First-principles data

Within DFT-r2SCAN, Nb4C3As in P63/mmc is found to have a spectral reflectance R(λ) at 450 nm of 56 %, a spectral reflectance R(λ) at 550 nm of 61 %, a spectral reflectance R(λ) at 633 nm of 65 % and a spectral reflectance R(λ) at 650 nm of 65 %.